Q: What does DFT-r2SCAN give for KSr<sub>4</sub>B<sub>3</sub>O<sub>9</sub> (Ama2)?
A: The stiffness coefficient c<sub>44</sub> is 47.7 GPa, the stiffness coefficient c<sub>55</sub> is 40.1 GPa and the stiffness coefficient c<sub>66</sub> is 37.2 GPa.

Task: estimate the TASK result for lead mercury telluride (PbHg<sub>3</sub>Te<sub>4</sub>) (P-43m).
Answer: CBM effective mass 0.24 m_e

Task: estimate the DFT-r2SCAN result for MgSc2HfO6 (R3).
Answer: n (E ⊥ c) 2.037 and refractive index for polarisation parallel to the c-axis 1.974

Task: estimate the r²SCAN+U result for terbium yttrium chromium oxide (TbYCr<sub>2</sub>O<sub>8</sub>) (F222) (remark: 4f levels left out).
Answer: energy above the convex hull 0.0 meV atom⁻¹, mass per unit volume 5.02 g/cm³ and non-4f contribution to the total magnetic moment 2 μB per formula unit

Q: What does r²SCAN+U+rVV10 give for MnPO<sub>3</sub>F·2H<sub>2</sub>O (P-1)?
A: The mass-specific isochoric heat capacity at 298 K is 0.922 kJ/(kg K).

Q: What does Boltzmann equation in r²SCAN give for lanthanum iridium oxide (La<sub>2</sub>IrO<sub>6</sub>) (P2<sub>1</sub>/c)?
A: The proportion of κ<sub>L</sub> due to wave-like phonon tunnelling at room temperature (Boltzmann equation, r2SCAN) is 7.21 % and the mean relative phonon linewidth at room temperature (BTE, r2SCAN) is 2.48 %.

Task: estimate the r²SCAN+rVV10 result for rhenium diboride-structured ReB<sub>2</sub>(11−20) with an Al(111) overlayer.
Answer: work of separation W<sub>sep</sub> 3.62 J/m2, adhesion work (no more than twice the surface energy of the metal) 2.06 J/m2, contact angle 0 deg and interfacial distance 1.83 Å

Q: What does DFT-HSE06 give for SrCuSn<sub>3</sub> intermetallic (I4mm)?
A: The cell volume per atom is 26 Å³/atom.

Task: estimate the DFT-r2SCAN result for BaCoSn<sub>3</sub> intermetallic (I4mm).
Answer: modulus of the cobalt nuclear quadrupole coupling e²Qq/h 9.53 MHz and position of the highest-frequency peak in the cobalt NQR spectrum 2.04 MHz

Q: What does r²SCAN + spin-orbit coupling give for electron transport in pseudocubic Si<sub>3</sub>P<sub>4</sub> (P-43m) (remark: The undoped crystal's own electrons and holes change the coefficient by 10 μV/K or more up to 10¹⁸ per cm³ at 600 K and up to 10¹⁹ at 900 K, and the second set's often at heavier doping and lower temperature too. Those values hang on the gap, and on giving electrons and holes the same relaxation time. r2SCAN usually makes a gap too narrow. HSE06 gives these bands a gap of 1.02 eV)?
A: The Seebeck coefficient at 900 K and a carrier concentration of 1e+18 cm⁻³ is -11 μV K⁻¹, the Seebeck coefficient at 900 K and a carrier concentration of 1e+19 cm⁻³ is -276 μV K⁻¹, the Seebeck coefficient at 900 K and a carrier concentration of 1e+20 cm⁻³ is -252 μV K⁻¹ and the Seebeck coefficient at 900 K and a carrier concentration of 1e+21 cm⁻³ is -109 μV K⁻¹.

Q: What does DFT-r2SCAN give for Ti3P-type La<sub>3</sub>Ge?
A: The cell volume per atom is 32 Å³/atom.

Task: estimate the DFT-r2SCAN result for a randomly mixed alloy of Mn<sub>0.25</sub>Zr<sub>0.75</sub>Pt<sub>3</sub> (Pm-3m).
Answer: enthalpy of formation -1.0 eV/atom